Calculated properties

CsMnO<sub>4</sub>Rb<sub>2</sub> in I-42m, no. 121 by r2SCAN+U shifted to the HSE06 gap -> photon energy hν at the 1 per micron onset of direct absorption 3.86 eV, calculated blueshift of the absorption onset from the bandgap 0.06 eV, photon energy hν at the 10 per micron onset of direct absorption 3.93 eV, absorption coefficient at 589 nm from direct transitions 0.00 per μm, ideal solar cell efficiency η (thickness L = 0.5 μm, direct absorption) 0.1 %